Compound  Symmetry  Functional  Remark  Energy of mixing ΔE_mix (reference states: Sr2Bi and La2Bi, both in space group I4/mmm) [meV per atom]
intermetallic SrLaBi  Imm2  vdW-DF  doubtful: it includes the strain energy of another functional's geometry  93.50